Y4Mg3Ni2 (No. 10), Ni 2p, reference: NiAl, in space group 221 / DFT (r2SCAN) / binding energy EB (EF = 0) 852.50 eV / core-level binding energy shift -0.30 eV / initial-state BE shift -0.23 eV / screening contribution to the core-level shift -0.07 eV
W3Mo (P4/mmm), Mo 3d core level, reference: molybdenum, in space group 229 / DFT (r2SCAN) / binding energy EB (EF = 0) 227.87 eV / core-level binding energy shift -0.03 eV / initial-state BE shift -0.06 eV / screening contribution to the core-level shift 0.03 eV
NbN (Fm-3m), N 1s core level / hybrid DFT (HSE06) / binding energy EB (EF = 0) 397.43 eV